single-layer Bi2Se3/Ta(110) interface by r2SCAN+rVV10 (remark: the sheet didn't stay whole) → unrelaxed work of separation W_sep 5.344 J/m², interfacial separation d_int 1.891 angstrom, contact work function 4.917 eV, vacuum-level shift ΔE_vac upon sheet adsorption 0.185 eV